First-principles data

crystal, symmetry, system, theory, remark, result
Ba2Ga2Sn, C2/m, 119Sn Mössbauer spectrum, DFT-r2SCAN, -, isomer shift against CaSnO3 or SnO2 (Sn) 1.91 mm/s; quadrupole splitting (Sn) 1.06 mm/s; field gradient Vzz (Sn) -12.7 ×10²¹ V/m²
V3Ca2O8 (31-1), C2/m, "terminated by 2 O, with VO beneath, from the bulk band edges", r2SCAN+U, -, surface ionization energy 5.10 eV
Sn2Ta2S7Se, P3m1, at 0.5 GPa, HSE06+D3(BJ), -, density of states within about 0.4 eV of the Fermi level 0.233 states/eV per atom
Ba2YUO6, I4/m, -, r2SCAN+U, -, "electrons per atom (filled shells, Ba 5p) 5.9; band centre from the valence band top (filled shells, Ba 5p) -12.13 eV; electrons per atom (filled shells, Y 4d) 1.2; band centre from the valence band top (filled shells, Y 4d) -3.39 eV; electrons per atom (filled shells, U 6d) 1.6; band centre from the valence band top (filled shells, U 6d) -3.82 eV"
SnInPt4La2, P-3m1, -, DFT-r2SCAN, -, unscreened plasma energy of free electrons 4.74 eV; least unscreened plasma energy over polarisations 3.79 eV; lowest plasmon 12.39 eV; plasmonic quality −ε1/ε2 at 633 nm 0.42; sunlight absorbed by an opaque piece 40 %; daylight through a 10 nm film 43 %
AuSc3C, Pm-3m, -, DFT-r2SCAN, -, net moment 0.27 μB/atom
Hf5Al3C, P63/mcm, (10-10) surface, DFT-r2SCAN, "on (10−10), with the saddle 0.66 eV below the gas", barrier to splitting gaseous H2O in r2SCAN 0.00 eV
F-43m TmNiSb(110) on R-3m RbErO2(10-14), -, -, r2SCAN+rVV10, -, work of separation 0.964 J/m²; shortest distance across 2.00 Å; interface dipole 2.98 eV
Rh2PrGe2 (001), I4/mmm, "terminated by half a layer of Pr, with Ge beneath", DFT-r2SCAN, -, tensile surface stress averaged over directions 0.7 N/m
VW2B4, Immm, -, DFT-r2SCAN, -, elastic constant (C11) 627 GPa; elastic constant (C12) 153 GPa; elastic constant (C13) 208 GPa; elastic constant (C22) 523 GPa; elastic constant (C23) 244 GPa; elastic constant (C33) 589 GPa
Ru2Mg3Y2, C2/m, -, DFT-r2SCAN, -, mean Bader basin volume (Y) 17.5 Å³; mean Bader basin volume (Mg) 11.0 Å³; mean Bader basin volume (Ru) 42.4 Å³
tellurium dioxide, Fdd2, at 5 GPa, DFT-r2SCAN, -, lowest optical phonon at the zone centre (negative if imaginary) 156.0 cm⁻¹